Simulation summary

Crystal  Space group  Case  Method  Remark  Result
CaPtO$_3$ (010)/WS$_2$ (0001)  -  -  r²SCAN+rVV10 with HSE06 band edges  -  VBM of the film relative to the substrate 0.13 eV; CBM of the film relative to the substrate 1.73 eV
Ge (110) covered by PtGe  -  -  r²SCAN with HSE06 band edges  -  n-type barrier height 0.682 eV; p-type barrier height -0.0293 eV
CaFeGe2O6  C2/c  -  r²SCAN+U  without LO-TO splitting  highest optical phonon frequency at Γ 837 cm^-1
Ag$_4$Au$_7$Al  P$\bar{3}$m1  -  r2SCAN  -  intraband plasma frequency 7.27 eV; Fermi-surface rms average of v$_F$ 11.3 ×10⁵ m/s; bulk resistivity × electron mean free path 10.9 ×10⁻¹⁶ Ω m²; lowest free-carrier plasma energy 6.34 eV; largest principal plasma frequency 7.68 eV; ρλ product along the best axis 9.57 ×10⁻¹⁶ Ω m²
caesium uranyl chloride (Cs$_2$UO$_2$Cl$_4$)  C2/m  (001) plane strained biaxially by +2.25%, remaining dimensions unchanged  r²SCAN+D4  doubtful  hole effective mass m$_h$* harmonically averaged over directions 5.927 m₀
BaZnOTe  P6$_3$mc  -  r²SCAN+rVV10  -  bulk modulus divided by modulus of rigidity 2.05; speed of longitudinal sound waves 3.84 km/s; shear-wave speed c$_s$ 2.09 km/s; Debye velocity 2.33 km/s; θ$_{Debye}$ 236 K; lower limit of lattice thermal conductivity 0.52 W/(m·K)
Rb3Sc2US6  C2/m, #12  -  r²SCAN+rVV10  -  electric field gradient V$_{zz}$ at Sc 0.39 ×10²¹ V/m²; Sc quadrupolar asymmetry parameter η$_Q$ 0.17; modulus of the scandium nuclear quadrupole coupling e²Qq/h 2.06 MHz; highest ν$_{NQR}$(Sc) 0.440 MHz
RbLaHg$_2$Br$_8$  P$\bar{1}$  -  r²SCAN+rVV10  -  formation enthalpy -1.30 eV/atom